DFT results

compound  symmetry  method  result
hexagonal Na3NiAg2Sn3  P-62m, hexagonal  r2SCAN meta-GGA  volume of the unit cell (9 atoms) 195.4 Å³
trigonal GaAlP2  P3m1, trigonal  GGA-PBEsol  cell volume (4 atoms) 81.18 Å³
rhombohedral TiCu  R-3m, rhombohedral  DFT-LDA  unit cell volume (hexagonal axes) 79.44 Å³; number of formula units Z 3
tetragonal CdSnO2  P4mm, tetragonal  PET-OMat-S (machine-learned potential)  unit cell volume (Z = 1) 73.75 Å³; volume per atom 18.44 Å³